Calculated properties

## NiAs(10-10)/In2O3(110) Schottky contact
r²SCAN+rVV10 with HSE06 band edges results
remark: this method failed a lab check: a barrier's change between two metals on one substrate
Schottky barrier to the conduction band: -0.39 eV
Schottky barrier to the valence band: 2.99 eV

## WC(11-20)/Ba2TiSi2O8(100) Schottky contact
r²SCAN+rVV10 with HSE06 band edges results
remark: this method failed a lab check: a barrier's change between two metals on one substrate
Schottky barrier to the conduction band: 1.53 eV
Schottky barrier to the valence band: 4.33 eV

## CoPt(100)/Bi4Ge3O12(110) Schottky contact
r²SCAN+rVV10 with HSE06 band edges results
remark: this method failed a lab check: a barrier's change between two metals on one substrate
Schottky barrier to the conduction band: 2.10 eV
Schottky barrier to the valence band: 2.48 eV

## Ta2C(01-11)/HgCdO2(010) Schottky contact
r²SCAN+rVV10 with HSE06 band edges results
remark: this method failed a lab check: a barrier's change between two metals on one substrate
Schottky barrier to the conduction band: -0.234 eV
Schottky barrier to the valence band: 2.08 eV

## monolayer GeSe on W(110)
r²SCAN+rVV10 with HSE06 band edges results
remark: the sheet didn't stay whole; this method failed a lab check: a barrier's change between two contacts, against spectra
Schottky barrier to the conduction band: 0.841 eV
Schottky barrier to the valence band: 1.03 eV

## Ti2AlN(0001)/CaMg2N2(0001) Schottky contact
r²SCAN+rVV10 with HSE06 band edges results
remark: this method failed a lab check: a barrier's change between two metals on one substrate
Schottky barrier to the conduction band: 0.70 eV
Schottky barrier to the valence band: 2.61 eV

## PdCoO2/SiGe(100)
r²SCAN with HSE06 band edges results
remark: this method failed its lab check
Schottky barrier to the conduction band: 0.30 eV
Schottky barrier to the valence band: 0.73 eV

## Tl(0001) on NaCl(110) (rock salt structure)
r²SCAN+rVV10 with HSE06 band edges results
Schottky barrier to the conduction band: 2.36 eV

## Bi(01-12)/RuGa2(010) Schottky contact, fit 2
r²SCAN+rVV10 with HSE06 band edges results
remark: this method failed a lab check: a barrier's change between two metals on one substrate
Schottky barrier to the conduction band: 0.684 eV
Schottky barrier to the valence band: -0.0943 eV

## Na/Ge(100)
r²SCAN with HSE06 band edges results
Schottky barrier to the conduction band: 0.48 eV
Schottky barrier to the valence band: 0.18 eV

## HfN(100)/FeSi(100) Schottky contact
r²SCAN+rVV10 with HSE06 band edges results
remark: this method failed a lab check: a barrier's change between two metals on one substrate
Schottky barrier to the conduction band: 0.79 eV
Schottky barrier to the valence band: 0.67 eV

## PtGe2(110)/SrF2(110) Schottky contact
r²SCAN+rVV10 with HSE06 band edges results
remark: this method failed a lab check: a barrier's change between two metals on one substrate
Schottky barrier to the conduction band: 3.38 eV
Schottky barrier to the valence band: 5.69 eV

## TiC/4H-SiC(000-1)
r²SCAN with HSE06 band edges results
remark: this method failed its lab check
Schottky barrier to the conduction band: 0.32 eV
Schottky barrier to the valence band: 2.82 eV

## TaO2(100)/LaBO3(100) Schottky contact, fit 3
r²SCAN+rVV10 with HSE06 band edges results
remark: this method failed a lab check: a barrier's change between two metals on one substrate
Schottky barrier to the conduction band: 2.61 eV
Schottky barrier to the valence band: 4.13 eV

## Ta(110) bonded to Li-terminated LiAlO2(101)
r²SCAN+rVV10 with HSE06 band edges results
Schottky barrier to the conduction band: 1.59 eV

## HoTe(100)/cubic ZrO2(111) Schottky contact
r²SCAN+rVV10 with HSE06 band edges results
remark: this method failed a lab check: a barrier's change between two metals on one substrate; 4f levels left out
Schottky barrier to the conduction band: 0.213 eV
Schottky barrier to the valence band: 4.78 eV

## Ti3Ge(110)/ZnTe(110) Schottky contact
r²SCAN+rVV10 with HSE06 band edges results
remark: this method failed a lab check: a barrier's change between two metals on one substrate
Schottky barrier to the conduction band: 1.10 eV
Schottky barrier to the valence band: 0.93 eV

## Pd(111) bonded to LaScO3(100)
r²SCAN+rVV10 with HSE06 band edges results
Schottky barrier to the conduction band: 3.11 eV

## Ho(10-10)/BaWO4(001) Schottky contact
r²SCAN+rVV10 with HSE06 band edges results
remark: this method failed a lab check: a barrier's change between two metals on one substrate; 4f levels left out
Schottky barrier to the conduction band: 1.03 eV
Schottky barrier to the valence band: 5.19 eV

## Rh2Ge on GaN(000-1)
r²SCAN with HSE06 band edges results
remark: this method failed its lab check
Schottky barrier to the conduction band: 1.52 eV
Schottky barrier to the valence band: 1.63 eV

## Hf(10-10)/La2O2S(01-11) Schottky contact
r²SCAN+rVV10 with HSE06 band edges results
remark: this method failed a lab check: a barrier's change between two metals on one substrate
Schottky barrier to the conduction band: 0.397 eV
Schottky barrier to the valence band: 3.69 eV

## Pt(100)/NdSF(001) Schottky contact
r²SCAN+rVV10 with HSE06 band edges results
remark: this method failed a lab check: a barrier's change between two metals on one substrate; 4f levels left out
Schottky barrier to the conduction band: -0.03 eV
Schottky barrier to the valence band: 2.08 eV

## TaAs2(100)/Ba2Bi2O5(10-1) Schottky contact
r²SCAN+rVV10 with HSE06 band edges results
remark: this method failed a lab check: a barrier's change between two metals on one substrate
Schottky barrier to the conduction band: 0.995 eV
Schottky barrier to the valence band: 1.73 eV

## ZrAl3(001)/BaSnO3(100) Schottky contact, fit 3
r²SCAN+rVV10 with HSE06 band edges results
remark: this method failed a lab check: a barrier's change between two metals on one substrate
Schottky barrier to the conduction band: -0.384 eV
Schottky barrier to the valence band: 2.97 eV

## Ta(111)/PtS2 monolayer junction
r²SCAN+rVV10 with HSE06 band edges results
remark: the sheet didn't stay whole; this method failed a lab check: a barrier's change between two contacts, against spectra
Schottky barrier to the conduction band: 2.064 eV
Schottky barrier to the valence band: 0.587 eV

## C2/m CuAl(10-1) on P63mc CdS(10-10)
r²SCAN+rVV10 with HSE06 band edges results
remark: this method failed a lab check: a barrier's change between two metals on one substrate
Schottky barrier to the conduction band: 0.366 eV
Schottky barrier to the valence band: 1.83 eV

## interstitial Cl at the NiSi0.5Ge0.5(010)/Si0.5Ge0.5(001) interface, 1.62×10¹⁴ per cm²
r2SCAN meta-GGA results
remark: a lone dopant may differ; an idealized interface; this method failed its lab check
electron SBH: 0.39 eV
Schottky barrier height for holes: 0.21 eV

## interface between amorphous HfO2 and InGaP2
r²SCAN with hybrid band edges results
remark: a learned potential made the glass; this method failed its lab check
conduction band offset (CBO, HfO2 minus InGaP2): 2.104 eV
valence band offset (VBO, barrier for holes from InGaP2 into HfO2): 2.387 eV

## RhSb/Si(111)
r²SCAN with HSE06 band edges results
remark: this method failed its lab check
Schottky barrier to the conduction band: 0.34 eV
Schottky barrier to the valence band: 0.78 eV

## Fd-3m Bi2Ru2O7(111) on P-3m1 HfS2(0001)
r²SCAN+rVV10 with HSE06 band edges results
remark: this method failed a lab check: a barrier's change between two metals on one substrate
Schottky barrier to the conduction band: 0.242 eV
Schottky barrier to the valence band: 1.60 eV

## P6/mmm TaB2(10-11) on P63mc CdSe(0001)A
r²SCAN+rVV10 with HSE06 band edges results
remark: this method failed a lab check: a barrier's change between two metals on one substrate
Schottky barrier to the conduction band: 0.129 eV
Schottky barrier to the valence band: 1.33 eV

## IrSn/BeTe(001)
r²SCAN with HSE06 band edges results
remark: this method failed its lab check
Schottky barrier to the conduction band: 1.77 eV
Schottky barrier to the valence band: 0.64 eV